* orthorhombic ErCuS₂ (Pnma), Cu-site vacancy: r2SCAN with HSE06 band edges (remark: 4f levels left out) transition level above valence band (0/-1) 0.05 eV, transition level below conduction band (0/-1) 2.60 eV
* monoclinic Ca₈Ga₂Sn (C2/m): DFT-r2SCAN nearest neighbours (Ca–Ga) 3.05 Å, nearest neighbours (Ca–Sn) 3.27 Å
* Pm-3m YbPd(111) on P63mc CdSe(10-10): r2SCAN+rVV10 (remark: this method failed a lab check: work of separation) work of separation 1.60 J/m²
* berlinite (AlPO4) (P3121), holes: HSE06+SOC (remark: The holes are so heavy that they may hop rather than move in bands, which the calculation assumes) Seebeck coefficient at 300 K (doping 1e+18 per cm³) 773 μV/K, Seebeck coefficient at 300 K (doping 1e+19 per cm³) 574 μV/K, Seebeck coefficient at 300 K (doping 1e+20 per cm³) 376 μV/K, Seebeck coefficient at 300 K (doping 1e+21 per cm³) 180 μV/K